First-principles data

Q: What does r2SCAN give for Co₄Pt₂Cu₃Ni₃ [Pmc2₁] (2 + 2 superlattice)?
A: The net spin moment is 0.85 Bohr magnetons per atom.